Computed values

Cs2CeS3 (space group Cmcm, #63) by r2SCAN+rVV10 -> cell volume V (Z = 4) 882.5 Å³